Computed values

Compound & Symmetry & Theory & Remark & Result \\
\hline
Cu2 I4 Mg1 & I-42m & PET-MAD-S 1.6 (machine-learned potential) & - & unit cell volume (14 atoms) 452.8 Å³ \\
Pt1 Ru1 & I41/amd & r2SCAN+SOC & - & unit cell volume (Z = 4) 114.6 Å³ \\
Hf1 Sn3 & Cmmm & r2SCAN & - & unit cell volume 2075 Å³; number of formula units Z 20 \\
Ag1 As2 Cu1 Mg2 & P-4m2 & PBE & - & unit cell volume 109.3 Å³; number of atoms in the cell 6; volume per atom 18.22 Å³ \\
Ag4 Sb2 Sr1 & R-3m & rev-vdW-DF2 & - & unit cell volume (hexagonal axes) 485.7 Å³; number of formula units Z 3 \\
P1 Rb1 S5 Ti1 & C2/m & r2SCAN+rVV10 & - & unit cell volume 815.7 Å³; number of atoms in the cell 32 \\
Mn3 Sb2 V3 & R32 & PBEsol & - & unit cell volume (hexagonal axes) 323.1 Å³; number of formula units Z 3 \\
ordered LaGe0.25Si0.75 & Pmm2 & HSE06 & - & unit cell volume (8 atoms) 207.9 Å³ \\
Al2 Cu2 Rh1 & P3m1 & r2SCAN & - & unit cell volume (Z = 1) 71.67 Å³; volume per atom 14.33 Å³ \\
Ge2 K1 Ru2 & Fddd & r2SCAN & - & unit cell volume 843.2 Å³; number of formula units Z 8 \\
Sc3 Sn1 & Pm-3m & LDA & - & unit cell volume (4 atoms) 84.34 Å³ \\
Al6 Ni5 Pt1 & Cmmm & EAM (force field) & - & unit cell volume (24 atoms) 321.4 Å³; volume per atom 13.39 Å³ \\
CaCu2Zn3 & P6/mmm & PBEsol & - & unit cell volume (6 atoms) 94.69 Å³ \\
ScBe & Pm-3m & r2SCAN & - & unit cell volume 32.02 Å³; number of atoms in the cell 2 \\
Bi3 La4 Pt4 Sb1 & P-43m & MACE-MPA-0+D3(BJ) (machine-learned potential) & - & unit cell volume (Z = 1) 318.9 Å³; volume per atom 26.58 Å³ \\
FeWCl6 & P1 & r2SCAN+U+rVV10 & - & unit cell volume (Z = 1) 194.6 Å³ \\
O6 Pb1 V2 & C2/m & MACE-MPA-0 (machine-learned potential) & doubtful: it relaxed to a cell whose proportions differ from the given one's by over 8% & unit cell volume 322.4 Å³; number of atoms in the cell 18; volume per atom 17.91 Å³ \\
Ta3W3Al2C4 & P-3m1 & PET-OMat-S (machine-learned potential) & - & unit cell volume 155.9 Å³; number of atoms in the cell 12 \\
La5 O12 Si2 & C2/m & PBEsol & - & unit cell volume 534.9 Å³; number of atoms in the cell 38 \\
ordered Cs1.5Rb0.5AuP & Pm & r2SCAN+rVV10 & - & unit cell volume 263.6 Å³; number of atoms in the cell 8 \\
Au1 Sc2 Zn1 & Fm-3m & r2SCAN & - & unit cell volume 303.2 Å³; number of formula units Z 4; volume per atom 18.95 Å³ \\
Cd4 Pb1 Se5 & Imm2 & PET-OMat-S+D3(BJ) (machine-learned potential) & - & unit cell volume 614.0 Å³; number of formula units Z 2 \\
Cd1 O6 Sr2 U1 & Fm-3m & HSE06 & - & unit cell volume (40 atoms) 618.3 Å³; volume per atom 15.46 Å³ \\
Al1 N3 Y2 & I4/mmm & PET-OMat-S (machine-learned potential) & - & unit cell volume 158.1 Å³; number of atoms in the cell 12; volume per atom 13.18 Å³ \\